Computed values

- LaNbO₃(TeO₃) (P-1, no. 2), p-type conduction: r2SCAN+SOC (remark: The holes are so heavy that they may hop rather than move in bands, which the calculation assumes) highest power factor over relaxation time (300 K) 5.1 ×10¹⁰ W/(m K² s), highest power factor over relaxation time (600 K) 4.1 ×10¹⁰ W/(m K² s), highest power factor over relaxation time (900 K) 4.4 ×10¹⁰ W/(m K² s)
- C₁₅H₉NO₄ (P-1, no. 2): r2SCAN+rVV10 shifted to the HSE06 gap refractive index at 589 nm (at 27° from b) 1.58, refractive index at 589 nm (at 31° from a) 2.17, refractive index at 589 nm (at 24° from c) 3.20
- Ti8CoNi3 (P4/mmm): r2SCAN+SOC orbital moments (spins along a, Co) 0.037 μB
- Ba₂Sr₈Mg (C2/m, no. 12): r2SCAN meta-GGA volume 54.4 Å³ per atom
- SrRhC2 (Amm2): r2SCAN meta-GGA daylight through a 10 nm film 29 %, width of hyperbolic range 0.76 eV, mean interband ε2 from 800 to 2500 nm 2.4
- ScIr3 (I4/mmm): r2SCAN meta-GGA reflectance (450 nm) 56 %, reflectance (550 nm) 59 %, reflectance (633 nm) 64 %, reflectance (650 nm) 64 %
- YMn₂NbO₆ (R3, no. 146): r2SCAN meta-GGA volume 12.3 Å³ per atom
- Hf₃₀.₂Al₃.₇O₆₆ glass: r2SCAN+rVV10 (remark: a learned potential made the glass; this method failed its lab check; its conductivities tend to be low) Allen-Feldman thermal conductivity (100 K) 0.405 W/(m K), Allen-Feldman thermal conductivity (150 K) 0.559 W/(m K), Allen-Feldman thermal conductivity (200 K) 0.679 W/(m K), Allen-Feldman thermal conductivity (250 K) 0.768 W/(m K), Allen-Feldman thermal conductivity (400 K) 0.915 W/(m K), Allen-Feldman thermal conductivity (500 K) 0.961 W/(m K)
- Li4MnIrO6 (C2): r2SCAN+U volume 8.7 Å³ per atom
- TlCr(SeO4)2 (P-3): r2SCAN meta-GGA hole mass (in the ab plane) 15 m_e
- In3SnBi (P21/m): r2SCAN+rVV10 elastic constant (C11) 77.6 GPa, elastic constant (C12) 32.2 GPa, elastic constant (C13) 35.1 GPa, elastic constant (C22) 86.7 GPa, elastic constant (C23) 33.7 GPa, elastic constant (C33) 78.1 GPa
- Zn₃Co₂Fe₁₂O₂₄ (Imm2, no. 44): r2SCAN+U energy above hull 80 meV/atom, density 5.04 g/cm³
- Ti₃Ir₂PtAl₃ (P-62m, no. 189): HSE06 hybrid DFT bulk modulus 195 GPa
- Ti₆NbRh₅ (Immm, no. 71): r2SCAN meta-GGA field gradient Vzz (Nb) -0.94 ×10²¹ V/m², field gradient's asymmetry (Nb) 0.02, quadrupole coupling size (Nb) 7.27 MHz, highest NQR line (Nb) 1.21 MHz
- Cu2HfSeS2 (C2/m): r2SCAN meta-GGA bulk modulus 60 GPa
- CsBiS₂ (R3m, no. 160): DFT-LDA elastic constant C13 31.39 GPa, elastic constant C33 87.82 GPa, elastic constant C44 26.16 GPa, Poisson's ratio (Hill average) 0.283, longitudinal speed of sound in a polycrystal 3.636 km/s, transverse speed of sound in a polycrystal 2.001 km/s
- NaIn₂AcBr₆ (R3, no. 146): r2SCAN+SOC r2SCAN gap with the coupling 3.66 eV
- Ca2GeSiN4 (I-4), Sb on Ge's site, in equilibrium with the phases into which the crystal would decompose: r2SCAN with HSE06 band edges (remark: further charges may be stable) formation energy with Fermi level in mid gap 3.13 eV
- silver trifluoride (P6₃22, no. 182): WC lowest optical phonon at the zone centre (negative if imaginary) 105.8 cm⁻¹
- Zr₅Ti₇O₂₄ (Pc, no. 7), vanadium-for-Zr substitution, site at 0 0.08 0, multiplicity 2, Wyckoff letter a: HSE06 hybrid DFT transition level above valence band (+1/0) 2.34 eV, transition level below conduction band (+1/0) 2.50 eV, transition level above valence band (0/-1) 3.07 eV, transition level below conduction band (0/-1) 1.76 eV, transition level above valence band (-1/-2) 4.53 eV, transition level below conduction band (-1/-2) 0.30 eV
- Ni2Se3 (R-3), -1.5% biaxial strain in the (0001) plane, other dimensions held: r2SCAN meta-GGA mean distance to the nearest neighbour 2.384 Å, shortest distance from Se to its first shell of neighbours 2.377 Å, longest distance from Se to its first shell of neighbours 2.438 Å
- BaCr(AsO₄)₂ (C2/m, no. 12): r2SCAN+U Curie Weiss temperature -9.9 K
- Hf2Zr2S5Te3 (Pm): HSE06+D3(BJ) energy of formation -1.53 eV per atom
- Ti₂Fe₃Sn₂ (R3m, no. 160): r2SCAN+SOC magnetic anisotropy constant 0.78 MJ/m³
- Ce₂Ni₅C₃ (P4/mbm, no. 127): r2SCAN meta-GGA energy of formation -0.31 eV per atom
- BiGe4Te5 (Immm): r2SCAN+rVV10 interband ε2 (0.5 eV) 68, interband ε2 (0.75 eV) 56, interband ε2 (1 eV) 49, interband ε2 (1.25 eV) 91, interband ε2 (1.5 eV) 91, interband ε2 (2 eV) 36
- AgZnIn₄ (P4/mmm, no. 123): r2SCAN meta-GGA electrons per atom (filled shells, In 5p) 2.1, band centre from the Fermi level (filled shells, In 5p) -3.28 eV
- ordered ScTe₀.₅Se₀.₅ (R3m, no. 160): r2SCAN meta-GGA net moment 0.00 μB per atom
- Hf₂₅Si₅.₇Zr₂.₇O₆₆.₇ glass: r2SCAN with HSE06's shift (remark: a learned potential made the glass) theoretical Tauc gap 5.597 eV, refractive index at 633 nm 2.016
- PuZn₂ (Fd-3m, no. 227): r2SCAN meta-GGA shear modulus 41.0 GPa, Young's modulus 103 GPa, Poisson ratio 0.25, density 11 g/cm³, hydrostatic bulk modulus 69.8 GPa, universal anisotropy index 0.12 [experimental value: density 10.54 g/cm³ (Cu2Mg type, X-ray density)]
- Ga₂SiF₆ (Pnnm, no. 58): r2SCAN meta-GGA r2SCAN gap without the coupling 4.31 eV
- SrCa₂Al₂Ge₂ (Immm, no. 71): r2SCAN meta-GGA bulk modulus 49 GPa